DFT (PBE) gives cubic PdPtSi [F4̄3m, no. 216] a conventional cell volume (12 atoms) of 188.4 Å³ and a volume per atom of 15.70 Å³. OFR2 predicts that WMoAl2 [Cmmm] has a unit cell volume of 120.7 Å³, a number of formula units Z of 2 and a volume per atom of 15.08 Å³. r2SCAN meta-GGA gives tetragonal GaNiMo [I4mm, no. 107] a volume of the unit cell of 79.16 Å³ and a number of formula units Z of 2. PBE+D3(BJ) predicts that trigonal Bi₂SbTe₃ [P3m1, no. 156] has a cell volume V of 393.0 Å³ and a number of atoms in the cell of 12. r2SCAN meta-GGA gives tetragonal Zn₂HgBeS₄ [I4̄2m, no. 121] a cell volume V of 310.3 Å³ and a number of formula units Z of 2. DFT-LDA gives tetragonal GaAlAg₂Se₄ [I4̄, no. 82] a unit cell volume of 378.0 Å³ and a number of atoms in the cell of 16. r2SCAN meta-GGA gives In5BP5Sb [Pmm2] a cell volume of 292.8 Å³, a number of atoms in the cell of 12 and a volume per atom of 24.40 Å³. r2SCAN+rVV10 predicts that triclinic US₂O₉ [P1̄, no. 2] has a conventional cell volume of 329.8 Å³ and a number of formula units Z of 2. r2SCAN meta-GGA gives monoclinic Sr₂₃SiO₂₄ [Cm, no. 8] a unit cell volume of 1650 Å³ and a number of formula units Z of 2. MACE-MPA-0 (machine-learned potential) predicts that Cu3C [P6322] has a unit-cell volume (8 atoms) of 89.34 Å³. DFT (PBE) gives tetragonal NbTiH₄ [P4/mmm, no. 123] a volume of the conventional unit cell of 45.65 Å³, a number of atoms in the cell of 6 and a volume per atom of 7.609 Å³. SevenNet-l3i5 (machine-learned potential) gives monoclinic Fe₂BSb [P2₁, no. 4] a volume of the conventional unit cell of 111.8 Å³ and a number of atoms in the cell of 8. SevenNet-l3i5 (machine-learned potential) predicts that orthorhombic Al₃InP₂As₂ [Pmm2, no. 25] has a unit cell volume of 187.9 Å³ and a number of formula units Z of 1. r2SCAN+rVV10 predicts that Ni2Ir2S5 [P63/mmc] has a cell volume (18 atoms) of 281.2 Å³. r2SCAN meta-GGA gives orthorhombic RhSbS [Pbca, no. 61] a conventional cell volume of 454.3 Å³ and a number of atoms in the cell of 24. r2SCAN+D3(BJ) predicts that C2N2 [Pbca] has a volume of the conventional unit cell of 254.5 Å³, a number of formula units Z of 4 and a volume per atom of 15.91 Å³. PET-OMAD-S (machine-learned potential) predicts that orthorhombic Pb₄TaSc [F222, no. 22] has a unit cell volume (24 atoms) of 572.0 Å³. HSE06+D3 gives monoclinic RuLa₃I₃ [P2₁/m, no. 11] a unit cell volume (14 atoms) of 478.8 Å³. HSE06 hybrid DFT predicts that orthorhombic AlGaN₂ [Pmc2₁, no. 26] has a unit cell volume of 86.96 Å³, a number of atoms in the cell of 8 and a volume per atom of 10.87 Å³. HSE06 hybrid DFT gives rhombohedral TmKO₂ [R3̄m, no. 166] a unit cell volume (hexagonal axes) of 184.8 Å³ and a number of formula units Z of 3. DFT (PBEsol) gives anatase-type ZrO2 [I41/amd] a unit cell volume of 170.3 Å³, a number of formula units Z of 4 and a volume per atom of 14.19 Å³. PET-OMAD-S (machine-learned potential) predicts that rhombohedral Sn₂ZnMg₃O₈ [R3̄m, no. 166] has a conventional cell volume (hexagonal axes) of 476.8 Å³ and a number of formula units Z of 3. r2SCAN meta-GGA predicts that monoclinic Ta₄Ag₂O₁₁ [C2, no. 5] has a volume of the conventional unit cell (Z = 2) of 414.1 Å³. SevenNet-0 (machine-learned potential) predicts that tetragonal MnV₂GeN [I4/mcm, no. 140] (remark: doubtful: it relaxed to a cell whose proportions differ from the given one's by over 8%) has a volume of the unit cell (Z = 4) of 227.0 Å³. DFT (PBE) predicts that monoclinic AlGaInN₃ [Cm, no. 8] has a unit cell volume of 304.2 Å³ and a number of formula units Z of 4. r2SCAN meta-GGA predicts that cubic rubidium auride [Pm3̄m, no. 221] has a volume of the conventional unit cell (2 atoms) of 68.82 Å³. r2SCAN meta-GGA gives orthorhombic RuCoFe₂P₂ [Pmc2₁, no. 26] a unit cell volume of 135.5 Å³ and a number of formula units Z of 2. DFT (PBEsol) predicts that orthorhombic Sc₃SiSe₂ [Immm, no. 71] (remark: doubtful: it relaxed to a cell whose proportions differ from the given one's by over 8%) has a unit cell volume of 236.7 Å³ and a number of formula units Z of 2. r2SCAN+rVV10 predicts that tetragonal La₅CTe₄ [I4, no. 79] has a cell volume V (20 atoms) of 627.2 Å³. r2SCAN meta-GGA gives Cs2Cr3H10 [C2/m] a conventional cell volume (30 atoms) of 427.5 Å³. r2SCAN meta-GGA predicts that cubic MgKBO₃ [P2₁3, no. 198] has a unit cell volume (Z = 4) of 316.3 Å³. DFT-LDA gives KAgCdS2 [P2/c] a unit cell volume of 241.5 Å³ and a number of formula units Z of 2.